{"compound": "Co3B7O13I", "space_group": "R3c, #161", "method": "r2SCAN+U", "mean on site force constant (Co) [N/m]": 144, "mean on site force constant (B) [N/m]": 533, "mean on site force constant (O) [N/m]": 422, "mean on site force constant (I) [N/m]": 75}
{"compound": "Bi3Se4Br", "space_group": "C2/m, #12", "method": "r2SCAN+rVV10", "mean on site force constant (Bi) [N/m]": 97, "mean on site force constant (Se) [N/m]": 93, "mean on site force constant (Br) [N/m]": 31}
{"compound": "Ga3O3(PO4)", "space_group": "R3m, #160", "method": "r²SCAN", "mean on site force constant (Ga) [N/m]": 325, "mean on site force constant (P) [N/m]": 1037, "mean on site force constant (O) [N/m]": 334}
{"compound": "Ba2MgBiSb", "space_group": "Cmc21", "method": "r2SCAN+rVV10", "mean on site force constant (Ba) [N/m]": 58, "mean on site force constant (Mg) [N/m]": 57, "mean on site force constant (Bi) [N/m]": 71, "mean on site force constant (Sb) [N/m]": 70}
{"compound": "Ca3MgO4", "space_group": "Cmmm, #65", "method": "r²SCAN", "mean on site force constant (Ca) [N/m]": 174, "mean on site force constant (Mg) [N/m]": 97, "mean on site force constant (O) [N/m]": 134}
{"compound": "AlF3", "space_group": "Im-3", "method": "r²SCAN", "mean on site force constant (Al) [N/m]": 395, "mean on site force constant (F) [N/m]": 184}
{"compound": "scheelite-type sodium metaperiodate", "method": "r²SCAN", "mean on site force constant (Na) [N/m]": 30, "mean on site force constant (I) [N/m]": 958, "mean on site force constant (O) [N/m]": 237}
{"compound": "KLi6TaO6", "space_group": "R-3m, #166", "method": "r²SCAN", "mean on site force constant (K) [N/m]": 46, "mean on site force constant (Li) [N/m]": 97, "mean on site force constant (Ta) [N/m]": 494, "mean on site force constant (O) [N/m]": 194}